La₃AlCrS₇(101̄) [P2₁], top layer 0.5 S (out of LaS), then half a layer of Cr, S, S, LaS₀.₅ (out of LaS) and LaS
functional: DFT (r2SCAN)
S surface-atom displacement along the outward normal, referenced to the slab center: -0.28 Å

AlBSF4 [Fmm2]
functional: r2SCAN+rVV10
enthalpy of formation: -2.82 eV/atom